Simulation summary

Formula	Space group	Case	Functional	Remark	Result
monoclinic MgPd3Au	C2/c, no. 15	-	DFT (r2SCAN)	-	volume 16 Å³/atom
Ca2Zn5O7	R3m	-	DFT-PBEsol	-	formation energy -1.8 eV/atom
trigonal Eu3ZnNb2O9	P-3m1, no. 164	-	DFT (r2SCAN)	-	field gradient Vzz (Zn) -0.48 ×10²¹ V/m²; field gradient's asymmetry (Zn) 0.00; quadrupole coupling size (Zn) 1.41 MHz; highest NQR line (Zn) 0.423 MHz; field gradient Vzz (Nb) 0.66 ×10²¹ V/m²; field gradient's asymmetry (Nb) 0.00
cubic Ba2ScGeO6	Fm-3m, no. 225	-	DFT (r2SCAN)	metallic, and in good metals electrons carry most of the heat	bulk over shear modulus 1.90; longitudinal sound speed 6.53 km/s; transverse sound speed 3.63 km/s; mean sound speed 4.04 km/s; Debye temperature 510 K; minimum lattice thermal conductivity 1.4 W/(m K)
tetragonal Ba5Al3F19	I4/m, no. 87	-	DFT (r2SCAN)	-	energy above hull 13 meV/atom; cohesive energy 5.49 eV/atom; density 4.72 g/cm³
monoclinic Ba2CaCuMn2F14	C2/c, no. 15	-	r²SCAN+U	-	elastic constant (C44) 29.0 GPa; elastic constant (C55) 23.6 GPa; elastic constant (C66) 34.2 GPa; elastic constant (C15) 0.9 GPa; elastic constant (C25) -1.7 GPa; elastic constant (C35) 3.5 GPa
tetragonal SrAl3Si	I4mm, no. 107	-	DFT (r2SCAN)	-	shear modulus 34 GPa; Young's modulus 87 GPa
rhombohedral Ba2Ag2Br	R-3m, no. 166	-	r²SCAN+rVV10	-	interband ε2 (0.5 eV) 9.6; interband ε2 (0.75 eV) 16; interband ε2 (1 eV) 11; interband ε2 (1.25 eV) 12; interband ε2 (1.5 eV) 9.2; interband ε2 (2 eV) 9.3
trigonal LiInMo3O8	P3m1, no. 156	Nb_Mo defect	r²SCAN with HSE06 band edges	-	unpaired electrons (charge +1) 0.00; unpaired electrons (charge 0) 1; unpaired electrons (charge -1) 0.00
Zr4Cu	I4/mmm	-	DFT-PBEsol	-	lowest optical phonon at the zone centre (negative if imaginary) 81.92 cm⁻¹; resistivity from phonons at 300 K (in the basal plane) 41.81 μΩ cm; resistivity from phonons at 300 K (along c) 71.22 μΩ cm; electron-phonon coupling constant λ 0.495; electrons' mean free path at 300 K 3.776 nm
tetragonal CaCoRuSi2	I-4m2, no. 119	-	DFT (r2SCAN)	-	field gradient Vzz (Si) 2.69 ×10²¹ V/m²; field gradient's asymmetry (Si) 0.82
rhombohedral CdGa4As4S	R3m, no. 160	V_Ga defect, 3a (0, 0, 0.6)	r²SCAN with HSE06 band edges	further charges may be stable	unpaired electrons (charge -2) 1; unpaired electrons (charge -3) 0.00